Within r2SCAN, C7H7Ag2BrO8S [P-1] is found to have a r2SCAN gap without the coupling of 2.72 eV. C8H11N7O5 [P-1] was studied in r²SCAN+rVV10, where its energy above hull equals 433 meV/atom, its cohesive energy equals 4.50 eV/atom and its density equals 1.68 g/cm³. Within r2SCAN, Mg1 Pt5 Te1 [P4/mmm] is found to have a unscreened plasma energy of free electrons of 2.40 eV, a least unscreened plasma energy over polarisations of 2.22 eV, a lowest plasmon of 20.66 eV, a plasmonic quality −ε1/ε2 at 633 nm of 0.42, a sunlight absorbed by an opaque piece of 32 % and a daylight through a 10 nm film of 15 %. Hf1 O1 Ti2 [C2/c] was studied in r2SCAN, where its density equals 8.16 g/cm³, its energy above competing phases equals 88 meV/atom, its cohesive energy equals 6.11 eV/atom and its states at Fermi level equals 0.42 per eV per atom. Bi1 Fe1 O6 Sc2 [R3] was studied in r²SCAN+U, where its Neel temperature equals 8.9 K, its mean field temperature equals 12 K, its Curie Weiss temperature equals -5.6 K, its magnon bandwidth equals 1.6 meV, its fastest magnon speed equals 0.79 km/s and its slowest magnon speed equals 0.61 km/s. Ag10 Au2 Bi1 In3 [Pmmm] was studied in MACE-MPA-0 (machine-learned potential) (remark: without LO-TO splitting), where its highest zone-center phonon equals 136 cm-1. Within r2SCAN, BaPuO2N [P4/mmm] is found to have a magnetic moment of 0.00 μB/atom. C26H26Cd2N4O10 [P-1] was studied in r²SCAN+rVV10, where its mean Bader basin volume (N) equals 12.6 Å³, its mean Bader basin volume (H) equals 5.8 Å³, its mean Bader basin volume (Cd) equals 15.2 Å³, its mean Bader basin volume (C) equals 9.2 Å³ and its mean Bader basin volume (O) equals 16.4 Å³. Within r2SCAN, lithium tetrafluoroantimonate (LiSbF4) [P2_13] (remark: without LO-TO splitting) is found to have a highest zone-center phonon of 586 cm-1. amorphous Si55P30Zr15 oxide was studied in r2SCAN (remark: a learned potential made the glass), where its static dielectric constant equals 5.52. Within r2SCAN, lutetium monoxide (LuO) [Fm-3m] is found to have a volume of 12.8 Å³/atom. Within r²SCAN with HSE06 band edges, Cl on O's site in K2Ge(IO3)6 [R-3] (site 18f at 0.05 0.57 0.36) (remark: further charges may be stable) is found to have an emission width at 300 K (hole capture at charge -1) of 0.60 eV.